Simulation summary

- Na<sub>7</sub>TlSe<sub>2</sub> (space group I4/mmm): r2SCAN+rVV10 unit cell volume (20 atoms) 535.0 Å³
- Al<sub>3</sub>GaP<sub>3</sub>As (space group Amm2): PET-OMat-S (machine-learned potential) unit cell volume (16 atoms) 344.2 Å³